Simulation summary

BaRu2B2 (barium ruthenium boride) in I4/mmm, no. 139 by DFT-r2SCAN -> unit cell volume (10 atoms) 180.8 Å³
Li5RuO4 in C2/m by DFT-PBEsol -> volume of the unit cell 199.8 Å³, number of formula units Z 2, volume per atom 9.991 Å³
ZnNa2GeO4 in Pmm2, no. 25 by DFT-PBEsol -> unit cell volume (Z = 1) 84.18 Å³
Cu3Al intermetallic in I4/mmm, no. 139 by DFT (LDA) -> volume of the conventional unit cell 92.94 Å³, number of formula units Z 2
Ba2HgS5 (barium mercury sulfide) in Pnma, no. 62 by DFT (LDA) -> cell volume 819.8 Å³, number of atoms in the cell 32, volume per atom 25.62 Å³
FeIr3 intermetallic in Pm-3m, no. 221 by DFT-r2SCAN -> conventional cell volume (4 atoms) 55.12 Å³
Ti2GeO in Cmmm by DFT-PBEsol -> unit cell volume (8 atoms) 112.3 Å³
HfTaN3 (hafnium tantalum nitride) in Pnma, no. 62 by DFT-r2SCAN -> cell volume 228.0 Å³, number of formula units Z 4
GaInSSe in P3m1, no. 156 by PBE+D3(BJ) -> volume of the conventional unit cell 201.8 Å³, number of formula units Z 2
PbGeAs2 in I-42d, no. 122 by WC -> unit-cell volume 417.7 Å³, number of formula units Z 4, volume per atom 26.11 Å³
NbLi6AsO8 in P2, no. 3 by SevenNet-l3i5 (machine-learned potential) -> cell volume 148.7 Å³, number of formula units Z 1
Sr3Pt4In7 in C2/m by DFT-r2SCAN -> conventional cell volume (Z = 2) 660.2 Å³
W in Im-3m by revPBE -> unit-cell volume 32.63 Å³, number of atoms in the cell 2, volume per atom 16.32 Å³
AuCd3Ag8Ge4Te12Se4 in Cm, no. 8 by r2SCAN+rVV10 -> cell volume V (64 atoms) 1907 Å³, volume per atom 29.80 Å³
InI (indium iodide) in Cmcm, no. 63 by DFT-r2SCAN -> volume of the unit cell (Z = 4) 303.1 Å³, volume per atom 37.89 Å³
Cs2MoBr6 (cesium molybdenum bromide) in P-3m1, no. 164 by DFT-r2SCAN -> volume of the conventional unit cell 315.0 Å³, number of atoms in the cell 9